First-principles data

Within DFT (r2SCAN), Co3Rh (space group Pm-3m) is found to have a plasma frequency of 7.00 eV, a r.m.s. Fermi speed of 5.22 ×10⁵ m/s, a ρλ of 6.28 ×10⁻¹⁶ Ω m² and a charge-current spin polarization Pj of 24 %. Within DFT (r2SCAN), ZnRhZr4 (space group I422, #97) is found to have a plasma frequency of 2.65 eV, a r.m.s. Fermi speed of 2.51 ×10⁵ m/s, a ρλ of 18.8 ×10⁻¹⁶ Ω m², a lowest plasma frequency ωp of 2.30 eV, a maximum plasma frequency of 3.24 eV and a product of bulk resistivity and mean free path (ρ0λ) along the optimal axis of 12.7 ×10⁻¹⁶ Ω m². InGa (space group Pmmm) was studied in DFT (r2SCAN), where its plasma frequency equals 10.85 eV, its r.m.s. Fermi speed equals 15.9 ×10⁵ m/s, its ρλ equals 6.93 ×10⁻¹⁶ Ω m², its lowest plasma frequency ωp equals 10.75 eV, its maximum plasma frequency equals 10.89 eV and its product of bulk resistivity and mean free path (ρ0λ) along the optimal axis equals 6.82 ×10⁻¹⁶ Ω m². TiTaMnRu (space group F-43m) was studied in DFT (r2SCAN), where its plasma frequency equals 3.84 eV, its r.m.s. Fermi speed equals 5.62 ×10⁵ m/s and its ρλ equals 20.0 ×10⁻¹⁶ Ω m². Within DFT (r2SCAN), VAgZn2 (space group P4/mmm) is found to have a plasma frequency of 3.71 eV, a r.m.s. Fermi speed of 4.97 ×10⁵ m/s, a ρλ of 19.6 ×10⁻¹⁶ Ω m², a lowest plasma frequency ωp of 2.31 eV, a maximum plasma frequency of 4.24 eV and a product of bulk resistivity and mean free path (ρ0λ) along the optimal axis of 15.3 ×10⁻¹⁶ Ω m². Within r2SCAN+rVV10, RhTa2S6 (space group C2/m, #12) is found to have a plasma frequency of 2.43 eV, a r.m.s. Fermi speed of 4.52 ×10⁵ m/s, a ρλ of 38.5 ×10⁻¹⁶ Ω m², a lowest plasma frequency ωp of 0.32 eV, a maximum plasma frequency of 4.04 eV and a product of bulk resistivity and mean free path (ρ0λ) along the optimal axis of 14.4 ×10⁻¹⁶ Ω m². NiAuIn4 (space group P4/mmm) was studied in DFT (r2SCAN), where its plasma frequency equals 7.01 eV, its r.m.s. Fermi speed equals 10.8 ×10⁵ m/s, its ρλ equals 11.1 ×10⁻¹⁶ Ω m², its lowest plasma frequency ωp equals 6.55 eV, its maximum plasma frequency equals 7.23 eV and its product of bulk resistivity and mean free path (ρ0λ) along the optimal axis equals 10.5 ×10⁻¹⁶ Ω m². Within DFT (r2SCAN), Al2InSr6 (space group Immm, #71) is found to have a plasma frequency of 1.56 eV, a r.m.s. Fermi speed of 2.42 ×10⁵ m/s, a ρλ of 54.8 ×10⁻¹⁶ Ω m², a lowest plasma frequency ωp of 1.19 eV, a maximum plasma frequency of 1.84 eV and a product of bulk resistivity and mean free path (ρ0λ) along the optimal axis of 45.8 ×10⁻¹⁶ Ω m². Within DFT (r2SCAN), Ta4AgS8 (space group P63/mmc, #194) is found to have a plasma frequency of 2.07 eV, a r.m.s. Fermi speed of 2.84 ×10⁵ m/s, a ρλ of 33.4 ×10⁻¹⁶ Ω m², a lowest plasma frequency ωp of 0.75 eV, a maximum plasma frequency of 2.48 eV and a product of bulk resistivity and mean free path (ρ0λ) along the optimal axis of 23.5 ×10⁻¹⁶ Ω m². AlTa3 (space group Pm-3n, #223) was studied in DFT (r2SCAN), where its plasma frequency equals 4.58 eV, its r.m.s. Fermi speed equals 3.20 ×10⁵ m/s and its ρλ equals 8.07 ×10⁻¹⁶ Ω m². InPtRuSc (space group F-43m, #216) was studied in DFT (r2SCAN), where its plasma frequency equals 2.81 eV, its r.m.s. Fermi speed equals 6.24 ×10⁵ m/s and its ρλ equals 41.8 ×10⁻¹⁶ Ω m². Within DFT (r2SCAN), Au3IrY4 (space group P4/mmm, #123) is found to have a plasma frequency of 5.40 eV, a r.m.s. Fermi speed of 6.54 ×10⁵ m/s, a ρλ of 11.8 ×10⁻¹⁶ Ω m², a lowest plasma frequency ωp of 5.23 eV, a maximum plasma frequency of 5.48 eV and a product of bulk resistivity and mean free path (ρ0λ) along the optimal axis of 11.1 ×10⁻¹⁶ Ω m².